{"formula": "Ti2CoGa3", "sg": "P63/mmc", "xc": "r2SCAN+rVV10", "total magnetic moment [μB/formula unit]": 2.68}
{"formula": "GdNi10Si2", "sg": "No. 71", "xc": "PBE+U", "remark": "another spin order may be lower", "total magnetic moment [μB/formula unit]": 6.70}
{"formula": "TiCo2", "sg": "No. 141", "xc": "TASK", "remark": "doubtful; another spin order may be lower", "net magnetic moment [μB per formula unit]": 1.12}
{"formula": "Ni3Al2Si2", "sg": "No. 166", "xc": "r²SCAN", "total spin moment per formula unit [μB]": 0.00}
{"formula": "Sc3Zr4Tc16Al", "sg": "P3m1", "xc": "GGA-PBEsol", "net moment per formula unit [μB]": 0.00}
{"formula": "Ruddlesden-Popper SrGd2Al2O7", "xc": "r²SCAN", "magnetic moment per formula unit [μB]": 0.00}
{"formula": "B2 MnRh", "xc": "HSE", "remark": "other calculations of this phase find no net moment", "total magnetic moment [μB/formula unit]": 4.71}
{"formula": "CdI2-type vanadium dichloride", "sg": "No. 164", "xc": "vdW-DF2", "remark": "in its own antiferromagnetic order", "magnetic moment per formula unit [μB]": 0.00}
{"formula": "PbHgS2", "sg": "No. 156", "xc": "HSE06+D3", "net moment [μB per formula unit]": 0.00}
{"formula": "Rb3Co2Nb3O12", "sg": "No. 189", "xc": "r²SCAN", "total magnetic moment per formula unit [μB]": 0.00}
{"formula": "lithium iron dioxide", "sg": "No. 122", "xc": "HSE", "total magnetic moment [μB per formula unit]": 0.00}
{"formula": "ZnSn2Cl6", "sg": "No. 14", "xc": "r2SCAN+rVV10", "total magnetic moment [μB per formula unit]": 0.00}
{"formula": "LaPt2Ge2", "sg": "I4/mmm", "xc": "r²SCAN", "total spin moment per formula unit [μB]": 0.00}
{"formula": "In3AlP4", "sg": "No. 215", "xc": "r²SCAN", "total magnetic moment [μB per formula unit]": 0.00}
{"formula": "ZnNiRuO4", "sg": "No. 91", "xc": "r2SCAN+U", "net moment [μB per formula unit]": 0.00}
{"formula": "MnNi3", "sg": "No. 194", "xc": "r²SCAN", "magnetic moment per formula unit [μB]": 5.7}
{"formula": "Hf4CN3", "sg": "No. 123", "xc": "GGA-PBEsol", "magnetic moment [μB per formula unit]": 0.00}
{"formula": "cuprous sulfide", "sg": "No. 193", "xc": "HSE", "total spin moment per formula unit [μB]": 0.00}
{"formula": "CuHgMn2O6", "sg": "No. 2", "xc": "HSEsol", "remark": "the magnetic order is undecided", "magnetic moment [μB per formula unit]": 0.00}
{"formula": "Mn3Fe3Ga2", "sg": "No. 47", "xc": "r²SCAN", "total magnetic moment [μB per formula unit]": 0.00}
{"formula": "Pd2Au5Zn", "sg": "No. 99", "xc": "r²SCAN", "magnetic moment per formula unit [μB]": 0.00}
{"formula": "Lu3Y3NiCuGe4", "sg": "No. 13", "xc": "r²SCAN", "remark": "the magnetic order is undecided", "total magnetic moment [μB per formula unit]": 1.45}
{"formula": "KHgCd", "sg": "Ima2", "xc": "r²SCAN", "net magnetic moment [μB per formula unit]": 0.00}
{"formula": "NaRhSi2O6", "sg": "C2/c", "xc": "r²SCAN", "total magnetic moment [μB/formula unit]": 0.00}